Simulation summary

| Formula | Symmetry | System | Functional | Remark | Result |
|---|---|---|---|---|---|
| Pt2Co3 | R-3m | - | HISS | - | magnetic moment per atom 1.4 Bohr magnetons per atom |
| HfWO5 | P-1 | start: r²SCAN | GW (G0W0@r²SCAN) | - | computed band-gap energy 4.8 eV |
| Pd9InSb2 | P-3m1, No. 164 | +4.5% shear strain between [0001] and [1-100] | r²SCAN+SOC | - | density of states N(E) averaged over approximately EF ± 0.4 eV 0.362 states/eV per atom; strain-induced change in total energy 4.695 meV/atom; τ_shear 2.033 GPa |
| In7PdSb8 | P-4m2, No. 115 | far pair | TM | - | computed occupied-unoccupied gap 0.000 eV |
| TaSnSb | Fddd, No. 70 | - | r2SCAN | - | plasma energy 2.92 eV; √⟨v_F²⟩ 4.20 ×10⁵ m/s; figure of merit ρ0λ 26.1 ×10⁻¹⁶ Ω m²; smallest intraband plasma frequency 2.48 eV; ωp,max 3.34 eV; ρλ along the most favorable axis 20.6 ×10⁻¹⁶ Ω m² |
| YNiAl | P-62m, No. 189 | - | PBE+D3 | - | enthalpy of formation -0.6 eV/atom |
| CaTe3O8 | C2/c, No. 15 | Ca-site vacancy, in the growth that favours it most | r²SCAN with HSE06 band edges | further charges may be stable | ΔHf (EF = E_VBM + Eg/2) 2.06 eV |
| C4H7I2NTe2 | Cc, No. 9 | +3.6% uniaxial strain along [001], other dimensions held | HSE06 | - | electron effective mass m* 1.85 m0 |
| Y2Ni | C2/m | - | r2SCAN | - | shear modulus of elasticity 25.5 GPa; modulus of elasticity 65.7 GPa; negative ratio of transverse to axial strain 0.29; ρ_calc 5.34 g/cm3; K 50.6 GPa; universal anisotropy index A^U 0.39 |
| BaMg2PtAg(1 0 1) surface | I4mm, No. 107 | outermost layer Ba, subsurface Mg | r2SCAN | - | vacuum work function 2.1 eV |
| Sr2Au2Ge | C2/m, No. 12 | - | r2SCAN | metallic, and in good metals electrons carry most of the heat | Pugh ratio (K/G) 2.39; longitudinal sound velocity vL 3.12 km s⁻¹; transverse wave speed cT 1.62 km s⁻¹; mean sound velocity vm 1.81 km s⁻¹; Debye temperature 179 K; minimum lattice thermal conductivity 0.39 W m⁻¹ K⁻¹ |
| LaFe2P2(0 0 1) surface | I4/mmm, No. 139 | outermost layer half a plane of La, subsurface P | r2SCAN | - | vacuum work function 2.6 eV |
| infinite-layer SrCuO2 | P4/mmm, No. 123 | +0.8% biaxial strain in the (001) plane | LDA | - | softest optical mode frequency at q = 0 (negative if unstable) 152.7 cm⁻¹ |
| ZnHCl | P2_1/c, No. 14 | - | r²SCAN+rVV10 | - | computed smallest direct band-gap energy Eg,dir 4.27 eV |
| Na3Tm2InSe6 | C2/m, No. 12 | In antisite on the Tm site, in the growth that favours it most | r²SCAN+rVV10 with HSE06 band edges | - | ΔHf (EF = E_VBM + Eg/2) 0.02 eV |
| Cs2LiScCl6 | Fm-3m, No. 225 | - | r²SCAN+rVV10 | - | energy above hull (E_hull) 0.0 meV/atom; atomization energy per atom 3.99 eV/atom; ρ_calc 3.34 g/cm3 |
| SrCu2Zn3 | P6/mmm, No. 191 | - | r2SCAN | - | average energy of a set of vacancies 0.99 eV |
| CaPb2P2 | P6_3/mmc, No. 194 | - | r²SCAN+rVV10 | - | computed band-gap energy 0.3 eV |
| elpasolite Cs2LiCeBr6 | - | - | r²SCAN+U shifted to the HSE06 gap | - | direct absorption onset at α = 10 μm⁻¹ 7.09 eV; direct absorption coefficient at 589 nm 0.00 per μm; ideal solar cell efficiency for a 0.5 μm thick absorber with direct absorption only 0.0 % |
| KFe2Se3 | Cmcm | - | r2SCAN | - | largest phonon frequency in the Brillouin zone 317 cm⁻¹; DOS-weighted average phonon frequency ωav 146 cm⁻¹; equivalent Debye temperature for the first phonon frequency moment 281 K; largest phonon band gap 0 cm⁻¹; E_ZPE 27.2 meV/atom; specific heat capacity at constant volume cV (T = 298 K) 0.365 kJ/(kg K) |
| Cr3Co3B4 | Amm2, No. 38 | - | r2SCAN | - | enthalpy of formation -0.3 eV/atom |
| TaAg | Pm-3m, No. 221 | - | PBEsol | - | enthalpy of formation 0.6 eV/atom |
| MnOs2F12 | P-1 | - | HSE06 | - | magnitude of the largest Mn magnetic moment within atomic spheres 4.24 μB; magnitude of the largest Os magnetic moment within atomic spheres 1.37 μB; magnitude of the largest F magnetic moment within atomic spheres 0.16 μB |
| Sr6In2P | P2_1/c, No. 14 | - | r2SCAN | - | computed band-gap energy 0.0 eV |